First-principles data

1. Ca2 Cr1 O6 Ru1 (space group P2₁/c, #14): r²SCAN+U and HSE06 static dielectric constant 22